Calculated properties

| formula | symmetry | functional | result |
|---|---|---|---|
| La2 Pt2 Y1 | P4/mbm, No. 127 | DFT-r2SCAN | distance to the convex hull 54 meV per atom; cohesive energy per atom 5.71 eV atom⁻¹; electronic density of states at the Fermi level N(E_F) 1.06 per eV per atom; unenhanced Sommerfeld coefficient γ 12.50 mJ/(mol K²); crystallographic density D_x 9.61 g cm⁻³; spin-orbit-corrected formation energy per atom -1.020 eV atom⁻¹ |
| Mg2Au3Zn | P4/mmm | DFT-r2SCAN | distance to the convex hull 3 meV per atom; cohesive energy per atom 3.01 eV atom⁻¹; electronic density of states at the Fermi level N(E_F) 0.25 per eV per atom; unenhanced Sommerfeld coefficient γ 3.54 mJ/(mol K²); crystallographic density D_x 11.59 g cm⁻³; spin-orbit-corrected formation energy per atom -0.493 eV atom⁻¹ |
| As1 Nb1 Ru1 | Pnma, No. 62 | DFT-r2SCAN | distance to the convex hull 45 meV per atom; cohesive energy per atom 5.76 eV atom⁻¹; electronic density of states at the Fermi level N(E_F) 0.24 per eV per atom; unenhanced Sommerfeld coefficient γ 1.71 mJ/(mol K²); crystallographic density D_x 9.72 g cm⁻³ |
| Gd3Mg3CuIn2 | P-62m | DFT-r2SCAN | distance to the convex hull 4 meV per atom; cohesive energy per atom 3.25 eV atom⁻¹; electronic density of states at the Fermi level N(E_F) 0.47 per eV per atom; unenhanced Sommerfeld coefficient γ 9.90 mJ/(mol K²); crystallographic density D_x 6.29 g cm⁻³ |